Calculated properties

| formula | symmetry | system | theory | result |
|---|---|---|---|---|
| Zr5NbC5 | C2/m, no. 12 | - | r²SCAN | energy above hull 66 meV/atom; cohesive energy 7.50 eV/atom; states at Fermi level 0.29 per eV per atom; unenhanced Sommerfeld coefficient 7.6 mJ/(mol K²); density 6.65 g/cm³ |
| LaFe | R-3m, no. 166 | (11-20) facet, 5.9 Å slab | PBEsol+DMFT | electronic heat capacity coefficient γ 29.58 mJ/(mol K²) |
| La2Co3NiAs4 | P-4m2 | - | r²SCAN | energy above hull 51 meV/atom; cohesive energy 4.61 eV/atom; states at Fermi level 0.44 per eV per atom; unenhanced Sommerfeld coefficient 10.3 mJ/(mol K²); density 8.03 g/cm³ |
| MgHf2Pt9 | P4/mmm | - | r²SCAN | energy above hull 0.0 meV/atom; cohesive energy 6.47 eV/atom; states at Fermi level 0.54 per eV per atom; unenhanced Sommerfeld coefficient 15.1 mJ/(mol K²); density 18.76 g/cm³; formation energy with spin-orbit coupling -0.975 eV/atom |
| La3Zn2In4 | C2/m, no. 12 | - | r²SCAN | energy above hull 23 meV/atom; cohesive energy 3.30 eV/atom; states at Fermi level 0.56 per eV per atom; unenhanced Sommerfeld coefficient 11.97 mJ/(mol K²); density 6.89 g/cm³ |
| MgIr2O6 | P42/mnm | - | r²SCAN | vibrational entropy (50 K) 6.3 J/(mol K); vibrational entropy (100 K) 27.0 J/(mol K); vibrational entropy (200 K) 82.8 J/(mol K); vibrational entropy (298 K) 138.6 J/(mol K); vibrational entropy (600 K) 267.3 J/(mol K); vibrational entropy (1000 K) 375.3 J/(mol K) |
| Pd6Te5S | R32, no. 155 | - | PBEsol+DMFT | electronic heat capacity coefficient γ 13.72 mJ/(mol K²) |
| YAl2Ge2 | P-3m1, no. 164 | - | r²SCAN | vibrational entropy (50 K) 13.0 J/(mol K); vibrational entropy (100 K) 47.5 J/(mol K); vibrational entropy (200 K) 109.5 J/(mol K); vibrational entropy (298 K) 153.5 J/(mol K); vibrational entropy (600 K) 236.5 J/(mol K); vibrational entropy (1000 K) 299.5 J/(mol K) |
| Hf6PtAs2 | P-62m, no. 189 | - | r²SCAN | energy above hull 40 meV/atom; cohesive energy 6.36 eV/atom; states at Fermi level 0.53 per eV per atom; unenhanced Sommerfeld coefficient 11.25 mJ/(mol K²); density 13.43 g/cm³; formation energy with spin-orbit coupling -0.858 eV/atom |
| La3ThSi8 | P6/mmm, no. 191 | - | r²SCAN, harmonic | ratio of the lowest phonon gap's upper edge to its lower (1 if there is no gap) by r2SCAN 1; zero-point energy by r2SCAN 36.3 meV per atom; vibrational entropy at 298 K by r2SCAN 378 J/(mol K) |
| D022 niobium trialuminide (NbAl3) | - | - | PBEsol+DMFT | electronic heat capacity coefficient γ 1.552 mJ/(mol K²) |
| LaPd2Ga | R-3m | - | PBEsol+DMFT | electronic heat capacity coefficient γ 5.176 mJ/(mol K²) |